Within phonons at Γ and the response to a field (r²SCAN), ordered Mg0.75Hg0.25As4 in C2 (temperature: 300, bands: hse06, carriers: holes, doping: 19) is found to have a static relative permittivity supplied to AMSET of 19.8 and an effective polar optical phonon energy of 9 meV. Within phonons at Γ and the response to a field (r²SCAN+rVV10), Bi3LaSr3 in Cc is found to have a static relative permittivity supplied to AMSET of 24.0 and an effective polar optical phonon energy of 15 meV.